tetragonal Mg3ZrIn4 intermetallic (I4/mmm, tetragonal); r2SCAN; permittivity at 633 nm (ε1) -0.84; permittivity at 633 nm (ε2) 31
orthorhombic platinum germanide (Pt2Ge) (Pnma, orthorhombic); r2SCAN; permittivity at 633 nm (ε1) 4.1; permittivity at 633 nm (ε2) 26